Sr$_{3}$SbN (space group P6$_{3}$/mmc) (wavelength: 980, thickness: 1500, diameter: 30, bias: 3, gap: HSE06, bands: semilocal) was studied in HSE06, with r²SCAN's spin-orbit correction, where its calculated energy gap of the photodiode's absorbing layer equals 1.48 eV.